DFT results

According to r2SCAN meta-GGA, Mn$_2$Co$_3$Zn$_3$ [#47] has a ΔH$_f$ of -0.10 eV per atom.
According to r2SCAN+rVV10, the Mn$_2$ZrGe$_2$ (100) surface [#139] (slab thickness = 3.8 Å) (remark: doubtful: it includes the strain energy of another functional's geometry) has a γ$_{surf}$ of 1.74 J m-2.
At the r2SCAN meta-GGA level, a neutral missing O atom in Nb$_2$O$_5$ [#19] (Wyckoff position 4a at (0.14, 0.61, 0.39), O-rich limit) shows a formation energy without structural relaxation of 5.45 eV and a change in total magnetic moment of 0.0 Bohr magnetons.
According to r2SCAN meta-GGA, CaRh$_2$P$_2$ [#154] has a ΔH$_f$ of -1.10 eV per atom.
According to r2SCAN+rVV10, Sr$_2$Au$_2$BiP [#187] has an interband part of Im ε(ω) at a photon energy of 0.5 eV of 1.8, an interband part of Im ε(ω) at a photon energy of 0.75 eV of 6.6, an interband part of Im ε(ω) at a photon energy of 1 eV of 7.0, an interband part of Im ε(ω) at a photon energy of 1.25 eV of 13, an interband part of Im ε(ω) at a photon energy of 1.5 eV of 7.0 and an interband part of Im ε(ω) at a photon energy of 2 eV of 17.
According to r2SCAN+rVV10 shifted to the HSE06 gap, K2NaNpCl6 [P21/c] has a real part of the refractive index at 589 nm with the electric field 15° off the a axis of 1.64, a refractive index n for 589 nm light polarised at 49° to the c axis of 1.65 and a n$_b$(589 nm) of 1.66.
According to r2SCAN+rVV10, C8H10K4O13 [C2] has a C46 of -0.7 GPa.
At the r2SCAN+rVV10 level, strontium yttrium oxide (100) on magnesium fluoride (110) shows an ideal work of separation of 0.51 J m-2, a shortest interfacial contact distance of 1.95 angstrom and an interface dipole of -1.45 eV.
According to r2SCAN meta-GGA, ScMgIn [P63/mmc] has an average QTAIM atomic volume of Sc of 13.8 Å3, an average QTAIM atomic volume of Mg of 8.1 Å3 and an average QTAIM atomic volume of In of 44.3 Å3.
According to r2SCAN+rVV10, Nb$_{15.3}$Ta$_{5.1}$Ti$_{3.6}$Te$_6$O$_{70.1}$ glass (remark: a learned potential made the glass; this method failed its lab check; its conductivities tend to be low) has a thermal conductivity (Allen-Feldman, 600 K) of 0.832 W/m·K.
According to HSE06+BSE, GeSiN$_2$O [#8] has a binding energy E$_b$ of the lowest-energy direct exciton of 0.523 eV, an optical gap (lowest bright exciton) of 5.065 eV and a refractive index at 589 nm including excitonic effects of 1.996.
When ZnTe (F-43m) is measured, the defect level above the valence band is 58 meV (for Li, acceptor, cation site) and the defect level above the valence band is 60.6 meV (for Li, acceptor, Zn site). At the r2SCAN+rVV10 with HSE06 band edges level, a substitutional Li impurity at the Zn site in wurtzite ZnTe [#186] shows a (−1/0) defect level above the top of the valence band of 0.09 eV and a (−1/0) defect level below the bottom of the conduction band of 2.26 eV.
At the r2SCAN meta-GGA level, WIrP [#62] shows a compression modulus of 276 GPa.
According to r2SCAN+rVV10, Ba$_3$P$_{14}$(011) on molybdenum diselenide (0001) has an ideal work of separation of 0.154 J m-2, a shortest interfacial contact distance of 2.95 angstrom and an interface dipole of -0.317 eV.
At the r2SCAN meta-GGA level, Ca$_3$Co(CN)$_3$ [#176] (at 300 kelvin) shows a C$_V$ of 1.98 MJ/(m³ K).
At the SevenNet-0 (machine-learned potential) level, YSc$_2$Al$_2$N$_5$ [#12] shows a ΔH$_f$ of -1.50 eV per atom.